Computed values

According to SCAN+rVV10, VCr₃Pt₁₂ [Im3̄m, cubic] (remark: another spin order may be lower) has a net moment per formula unit of 11.01 μB.
According to DFT-r2SCAN, ScZrCu [I4mm, tetragonal] has a magnetic moment per formula unit of 0.60 μB.
At the MS-PBEl level, RePtFe₂ [C2/m, monoclinic] (remark: not the ground state) shows a magnetic moment of 3.06 μB/formula unit.
According to DFT-r2SCAN, MnZrGeN3 [C2] (remark: the magnetic order is undecided) has a magnetic moment of 0.61 μB/formula unit.
At the AM05 level, CoPt₂ [C2/m, monoclinic] shows a magnetic moment of 2.60 μB/formula unit.
According to r2SCAN+rVV10, Ag₅InGa₂₄Se₄₀ [P1, triclinic] has a total magnetic moment of 0.00 μB/formula unit.
According to DFT-r2SCAN, CsAgCl₂ [P4/mbm, tetragonal] has a net moment per formula unit of 0.00 μB.
At the DFT (LDA) level, HfFe [P6̄m2, hexagonal] shows a total spin moment per formula unit of 0.00 μB.
At the rSCAN level, chromium sulfide bromide [Pmmn, orthorhombic] shows a magnetic moment of 3.0 μB/formula unit.
At the AM05 level, MnFe₂PtPd₂ [P2/m, monoclinic] (remark: not the ground state) shows a net magnetisation of 10.56 μB per formula unit.
According to DFT-r2SCAN, Rb3CrH6 [Fm-3m] has a magnetic moment of 0.00 μB/formula unit.
At the DFT (LDA) level, Fe₂Co₄NiPtB₄ [Amm2, orthorhombic] (remark: another spin order may be lower) shows a magnetic moment of 8.23 μB per formula unit.
According to DFT-r2SCAN, Cd₄PdS₄ [P4̄3m, cubic] has a net magnetic moment of 0.00 μB/formula unit.
According to DFT-r2SCAN, HfCuSn [P63/mmc] has a net magnetic moment of 0.00 μB/formula unit.
At the DFT-HSE06 level, Ba₄BiNSe [I4mm, tetragonal] shows a magnetic moment of 0.00 μB per formula unit.
According to DFT-HSE06, LuFeO₃ orthoferrite (remark: other calculations of this phase find no net moment) has a magnetic moment of 5.0 μB per formula unit.
At the DFT-r2SCAN level, Sc₆FeAs₂ [P6̄2m, hexagonal] shows a net moment m per formula unit of 0.57 μ_B.
According to r2SCAN+rVV10, Cu₃PdSbSe₅ [P2₁/m, monoclinic] has a net moment per formula unit of 0.00 μB.
According to DFT-r2SCAN, YOs₂B₂ [P4/nmm, tetragonal] has a total magnetic moment of 0.00 μB/formula unit.
According to r2SCAN+U, K₂MoCl₄F₂ [P1̄, triclinic] has a net magnetic moment of 0.00 μB per formula unit.
At the DFT-r2SCAN level, LiRhSe2 [R-3m] shows a net magnetic moment of 0.00 μB/formula unit.
At the rMS-RPBEl level, PuGa2 [P6/mmm] shows a magnetic moment of 5.72 μB per formula unit.
According to DFT-HSE06, NiPd5 [P-62m] has a net magnetisation of 2.98 μB per formula unit.
According to DFT-PBEsol, LiZr₃P₄ [Cmmm, orthorhombic] has a total spin moment of 0.00 μB/formula unit.